Computed values

GeTeSe (space group I212121)
functional: r²SCAN+rVV10
mass per unit volume: 4.98 g/cm^3
energy above the convex hull of competing phases: 18 meV/atom
cohesive energy (E_coh): 3.23 eV per atom
lab value: GeTeSe (β): density 5.2 g/cm³ (after shock compression)

Lu8Hf3Se18 (space group #5)
functional: r²SCAN+rVV10
mass per unit volume: 7.33 g/cm^3
energy above the convex hull of competing phases: 39 meV/atom
cohesive energy (E_coh): 5.52 eV per atom

Hf4N3 (space group R3m)
functional: r2SCAN
mass per unit volume: 13.5 g/cm^3

V8Mo (space group I4/mmm)
functional: r2SCAN
mass per unit volume: 6.82 g/cm^3

PtCuAs4 (space group #14)
functional: r2SCAN
mass per unit volume: 8.64 g/cm^3
energy above the convex hull of competing phases: 82 meV/atom
cohesive energy (E_coh): 3.73 eV per atom
electronic density of states at the Fermi level N(EF): 0.40 per eV per atom

glassy Hf0.88Mg0.12O1.88
functional: r²SCAN+rVV10
remark: a learned potential made the glass
mass density ρm: 8.929 g/cm^3
modulus of elasticity: 145.697 GPa
avg. CN of cations: 6.170
avg. bond length: 2.098 Å
energy of formation from the elements: -3.656 eV per atom

CoInIrS4 (space group #13)
functional: r²SCAN+rVV10
mass per unit volume: 5.83 g/cm^3
energy above the convex hull of competing phases: 39 meV/atom
cohesive energy (E_coh): 4.50 eV per atom

YCuS2 (space group C2/m)
functional: HSE06
mass per unit volume: 4.319 g/cm^3
⟨dNN⟩: 2.435 Å
a-axis length: 14.12 Å
b lattice parameter: 3.919 Å
c lattice constant: 6.907 Å
lattice parameter β (conventional cell): 119.4 degrees

thallium hexachlorostannate (space group #225)
functional: r²SCAN+rVV10
mass per unit volume: 5.11 g/cm^3
energy above the convex hull of competing phases: -81 meV/atom
cohesive energy (E_coh): 3.09 eV per atom

glassy Ba0.37Pb0.23Te0.4O1.4
functional: r²SCAN+rVV10
remark: a learned potential made the glass
mass density ρm: 5.846 g/cm^3
modulus of elasticity: 32.260 GPa
avg. CN of cations: 4.902
avg. bond length: 2.452 Å
energy of formation from the elements: -1.861 eV per atom

ScTi2Nb3Mo3Ga3 (space group #35)
functional: r2SCAN
mass per unit volume: 7.666 g/cm^3
⟨dNN⟩: 2.743 Å
a-axis length: 4.674 Å
b lattice parameter: 14.02 Å
c lattice constant: 6.058 Å
average distance from Ti to its 14 nearest neighbors: 2.965 Å

Ag2FeCuBi2O8 (space group #81)
functional: PBEsol
mass per unit volume: 7.184 g/cm^3
⟨dNN⟩: 1.950 Å
a-axis length: 5.587 Å
Bi-site bond length averaged over the 4 nearest neighbours: 2.296 Å

KSrBi2O6 (space group #121)
functional: r2SCAN
mass per unit volume: 7.09 g/cm^3
energy above the convex hull of competing phases: 16 meV/atom
cohesive energy (E_coh): 4.06 eV per atom
electronic density of states at the Fermi level N(EF): 0.09 per eV per atom

MoPtNi2 (space group I-4m2)
functional: r2SCAN
mass per unit volume: 13.22 g/cm^3
⟨dNN⟩: 2.577 Å
a-axis length: 3.644 Å
c lattice constant: 7.728 Å
Pt-site bond length averaged over the 12 nearest neighbours: 2.629 Å

Ba6AuP (space group #163)
functional: r2SCAN
mass per unit volume: 4.10 g/cm^3

Zn6Sc5N9 (space group #166)
functional: r2SCAN
mass per unit volume: 5.42 g/cm^3
energy above the convex hull of competing phases: 9 meV/atom
cohesive energy (E_coh): 4.69 eV per atom

RbYPt4 (space group #166)
functional: r2SCAN
mass per unit volume: 13.31 g/cm^3
energy above the convex hull of competing phases: 59 meV/atom
cohesive energy (E_coh): 5.30 eV per atom
electronic density of states at the Fermi level N(EF): 0.60 per eV per atom

TlSnBi (space group #156)
functional: PBEsol
mass per unit volume: 10.23 g/cm^3
⟨dNN⟩: 3.385 Å
a-axis length: 3.438 Å
c lattice constant: 8.436 Å
average distance from Tl to its 12 nearest neighbors: 3.460 Å

BaHfSe3 (space group #167)
functional: HSE06
mass per unit volume: 6.535 g/cm^3
⟨dNN⟩: 2.762 Å
a-axis length: 7.431 Å
c lattice constant: 17.62 Å
Se-site bond length averaged over the 2 nearest neighbours: 2.642 Å

LiMgGaAlPbBi (space group Pm)
functional: r2SCAN
mass per unit volume: 6.12 g/cm^3
energy above the convex hull of competing phases: 82 meV/atom
cohesive energy (E_coh): 2.66 eV per atom
electronic density of states at the Fermi level N(EF): 0.21 per eV per atom

CuInOS (space group #12)
functional: r2SCAN
mass per unit volume: 5.21 g/cm^3
energy above the convex hull of competing phases: 80 meV/atom
cohesive energy (E_coh): 3.98 eV per atom
electronic density of states at the Fermi level N(EF): 0.08 per eV per atom

amorphous Ge14Se86
functional: r²SCAN+rVV10
remark: a learned potential made the glass
dens.: 4.18 g/cm^3

SrCo2O4 (space group #11)
functional: r²SCAN+U
mass per unit volume: 5.79 g/cm^3

diamond cubic silicon
functional: r²SCAN+rVV10
mass per unit volume: 2.32 g/cm^3
cohesive energy (E_coh): 4.82 eV per atom
lab value: density 2.3 g/cm³ (298 K, rounded value), cohesive energy 109 kcal/mol (298 K)

glassy Si0.9Li0.1O1.85
functional: r²SCAN+rVV10
remark: a learned potential made the glass
dens.: 2.28 g/cm^3

RbLaIn4I8 (space group #58)
functional: r²SCAN+rVV10
mass per unit volume: 4.58 g/cm^3
energy above the convex hull of competing phases: 79 meV/atom
cohesive energy (E_coh): 2.93 eV per atom

Pt4B (space group P4/nmm)
functional: r2SCAN
remark: elastically unstable
mass per unit volume: 18.9 g/cm^3

CaIn2Sb (space group #123), at 1.5 gigapascals
functional: r2SCAN
mass per unit volume: 6.226 g/cm^3
volumetric change: -3.814 %

SiNF (space group #186)
functional: r²SCAN+rVV10
mass per unit volume: 2.99 g/cm^3
energy above the convex hull of competing phases: 117 meV/atom
cohesive energy (E_coh): 5.61 eV per atom

Sm4EuNi3C (space group Pmmn)
functional: r2SCAN
mass per unit volume: 7.40 g/cm^3
energy above the convex hull of competing phases: 63 meV/atom
electronic density of states at the Fermi level N(EF): 0.74 per eV per atom

ZrTiAg (space group P4/mmm)
functional: r2SCAN
mass per unit volume: 7.132 g/cm^3
⟨dNN⟩: 2.928 Å
a-axis length: 3.121 Å
c lattice constant: 11.80 Å
Ag-site bond distance averaged over the first neighbor shell: 2.991 Å

ZnTe6O13 (space group R-3)
functional: r2SCAN
mass per unit volume: 6.00 g/cm^3
energy above the convex hull of competing phases: 8 meV/atom
cohesive energy (E_coh): 3.72 eV per atom